r2SCAN+rVV10 gives Rb₂PaUTe₄ (P2/m, No. 10) an average QTAIM charge of Rb of 0.77 e, an average QTAIM charge of Pa of 1.77 e, an average QTAIM charge of U of 1.66 e and an average QTAIM charge of Te of -1.24 e.
r²SCAN gives Ti₂V₃Ru (R-3m, No. 166) an average QTAIM charge of Ti of 1.21 e, an average QTAIM charge of V of -0.05 e and an average QTAIM charge of Ru of -2.28 e.
r2SCAN+rVV10 gives CrV₂Te₂Se₄ (Pc, No. 7) an average QTAIM charge of Cr of 0.84 e, an average QTAIM charge of V of 1.38 e, an average QTAIM charge of Te of -0.38 e and an average QTAIM charge of Se of -0.71 e.
r²SCAN predicts that HfRuIrAl (F-43m) has an average QTAIM charge of Hf of 1.74 e, an average QTAIM charge of Ru of -1.32 e, an average QTAIM charge of Ir of -2.35 e and an average QTAIM charge of Al of 1.93 e.
r²SCAN predicts that Ni4InSb12 (Im-3) has an average QTAIM charge of Ni of -0.22 e, an average QTAIM charge of In of 0.42 e and an average QTAIM charge of Sb of 0.04 e.
r²SCAN predicts that TlV2SbO8 (Pnma) has an average QTAIM charge of Tl of 0.87 e, an average QTAIM charge of V of 2.29 e, an average QTAIM charge of Sb of 3.19 e and an average QTAIM charge of O of -1.08 e.
r²SCAN predicts that Li3MnCr2Se6 (C2/m) has an average QTAIM charge of Li of 0.90 e, an average QTAIM charge of Mn of 1.22 e, an average QTAIM charge of Cr of 1.29 e and an average QTAIM charge of Se of -1.08 e.
r²SCAN predicts that Ca₃Mg₅Ag (P-62m, No. 189) has an average QTAIM charge of Ca of 1.27 e, an average QTAIM charge of Mg of -0.21 e and an average QTAIM charge of Ag of -2.76 e.
r²SCAN gives MgNb₂Ru₃ (P4/mmm, No. 123) an average QTAIM charge of Mg of 1.58 e, an average QTAIM charge of Nb of 1.25 e and an average QTAIM charge of Ru of -1.36 e.
r2SCAN+rVV10 predicts that Tl2SbI5 (C2/m) has an average QTAIM charge of Tl of 0.62 e, an average QTAIM charge of Sb of 1.03 e and an average QTAIM charge of I of -0.45 e.
r²SCAN predicts that Y₅GeAs₄ (I4/m, No. 87) has an average QTAIM charge of Y of 1.79 e, an average QTAIM charge of Ge of -1.77 e and an average QTAIM charge of As of -1.79 e.
r²SCAN gives Mg₃Ag₃AuZn₂ (P-62m, No. 189) an average QTAIM charge of Mg of 1.56 e, an average QTAIM charge of Ag of -0.77 e, an average QTAIM charge of Au of -1.80 e and an average QTAIM charge of Zn of -0.27 e.